First-principles data

Task: estimate the DFT-r2SCAN result for orthorhombic Be$_2$NiCo$_2$B (Cmcm, no. 63).
Answer: cell volume 206.4 Å³ and number of formula units Z 4

Task: estimate the MACE-MPA-0 (machine-learned potential) result for rhombohedral HgSr$_2$B$_2$O$_6$ (R$\bar{3}$m, no. 166).
Answer: cell volume (hexagonal axes, Z = 3) 451.2 Å³